Calculated properties

When Ti2MnCoPt2Al2 (P-4m2) is calculated with DFT-r2SCAN, the unit cell volume (8 atoms) is 110.3 Å³.
When Pb3Si (R3m) is calculated with DFT (LDA), the unit cell volume (hexagonal axes, Z = 3) is 387.4 Å³.
When Cu3GaO6 (P21/c) is calculated with DFT-r2SCAN, the conventional cell volume (40 atoms) is 446.0 Å³ and the volume per atom is 11.15 Å³.
We ran r2SCAN+rVV10 on Ba2HfTe4 (P21/m) and found that its cell volume (Z = 2) is 554.8 Å³ and its volume per atom is 39.63 Å³.
We ran DFT-PBEsol on BaMgZnGa2 (F222) and found that its unit cell volume is 1378 Å³, its number of atoms in the cell is 60 and its volume per atom is 22.96 Å³.
We ran DFT-r2SCAN on Ta8Mn7In5 (Pmmm) and found that its unit cell volume (20 atoms) is 341.4 Å³.
We ran MACE-MPA-0 (machine-learned potential) on PdPtSi2 (Pmc21) and found that its conventional cell volume (Z = 2) is 119.9 Å³.
We ran DFT-PBEsol on V5W3 (Cmmm) and found that its unit cell volume is 222.5 Å³, its number of formula units Z is 2 and its volume per atom is 13.90 Å³.
When Ca2Cu2Zn15 (R-3m) is calculated with r2SCAN+rVV10, the volume of the conventional unit cell (hexagonal axes) is 870.4 Å³ and the number of atoms in the cell is 57.
We ran WC on antifluorite Be2C and found that its unit cell volume is 81.46 Å³, its number of formula units Z is 4 and its volume per atom is 6.789 Å³.
We ran DFT (LDA) on hawleyite (CdS) and found that its unit-cell volume is 190.7 Å³ and its number of atoms in the cell is 8.
When Sc3Ir2Sn (P4/mmm) is calculated with r2SCAN+D3(BJ)-ATM, the volume of the conventional unit cell (Z = 1) is 111.5 Å³.
We ran DFT-PBEsol on Al7Ge2Si5Se6 (P3m1) and found that its unit-cell volume is 475.4 Å³ and its number of formula units Z is 1.
When TiTaNb4N6 (P-6m2) is calculated with DFT-PBEsol, the unit cell volume (12 atoms) is 123.1 Å³ and the volume per atom is 10.25 Å³.
We ran rev-vdW-DF2 on WMo3Te8 (Imm2) and found that its unit-cell volume is 609.0 Å³, its number of formula units Z is 2 and its volume per atom is 25.37 Å³.
We ran HSEsol on SrScIr2Ga2 (P-3m1) and found that its conventional cell volume is 119.1 Å³ and its number of formula units Z is 1.
We ran PET-MAD-S 1.6 (machine-learned potential) on IrO2 (P42/mnm) and found that its volume of the conventional unit cell is 63.86 Å³ and its number of formula units Z is 2.
We ran DFT-PBEsol on PbSiBi2 (P3m1) and found that its unit-cell volume (4 atoms) is 132.3 Å³.
We ran PET-OMAD-S (machine-learned potential) on Ti5ZnCd2 (I4/mmm) and found that its conventional cell volume is 266.3 Å³ and its number of atoms in the cell is 16.
We ran DFT-HSE06 on Rb2PdN2O4Cl2 (Cmce) and found that its conventional cell volume is 949.9 Å³, its number of atoms in the cell is 44 and its volume per atom is 21.59 Å³.
When GaAl3P3As (P3m1) is calculated with SevenNet-l3i5 (machine-learned potential), the volume of the unit cell is 171.4 Å³ and the number of formula units Z is 1.
When Sr2CaP2 (Cmc21) is calculated with DFT-r2SCAN, the unit cell volume is 601.8 Å³, the number of atoms in the cell is 20 and the volume per atom is 30.09 Å³.
We ran HSEsol on Ga5Sb3N6As2 (P3m1) (remark: doubtful: this method may have relaxed the cell to another structure than the given one) and found that its unit cell volume is 263.1 Å³ and its number of formula units Z is 1.
We ran DFT-r2SCAN on Sc5Co4Fe (P4/mmm) and found that its conventional cell volume (Z = 1) is 158.7 Å³.
When RbBa2P5O15 (Pc) is calculated with optB86b-vdW, the cell volume (Z = 2) is 690.0 Å³.
When VMoAs2 (P-3m1) is calculated with DFT-r2SCAN, the volume of the conventional unit cell (Z = 1) is 62.23 Å³.
We ran MACE-MPA-0 (machine-learned potential) on Mg3Y3Hg3TlIn2 (Imm2) and found that its unit cell volume is 576.0 Å³ and its number of formula units Z is 2.
When Ba3Cd2Sb2Te2 (P-3m1) is calculated with r2SCAN+rVV10, the conventional cell volume is 334.3 Å³ and the number of formula units Z is 1.
When Na2CuAlP2 (Ibam) is calculated with DFT-r2SCAN, the unit-cell volume (24 atoms) is 428.6 Å³.
When inverse Heusler Mn2CoGe is calculated with DFT-PBEsol (remark: doubtful), the unit cell volume (Z = 4) is 180.4 Å³.
When Heusler DyPd2Sn is calculated with SevenNet-l3i5 (machine-learned potential), the unit cell volume is 314.3 Å³, the number of atoms in the cell is 16 and the volume per atom is 19.64 Å³.
When MnBiS2Cl (Pnma) is calculated with DFT-PBEsol (remark: not the ground state), the unit cell volume is 429.2 Å³ and the number of atoms in the cell is 20.